{"compound": "InF", "system": "sheet", "method": "MACE-MPA-0 (machine-learned potential)", "remark": "doubtful: it relaxed to a cell whose proportions differ from the given one's by over 8%", "average two-dimensional elastic modulus E2D [N/m]": 15.48}